DFT results

LaBiV₂O₈ [#119] | PBE+U | unit cell volume (Z = 2) 366.2 Å³
Zr₃Ti₂Al₄ [#12] | DFT-r2SCAN | unit cell volume 337.9 Å³ | number of atoms in the cell 18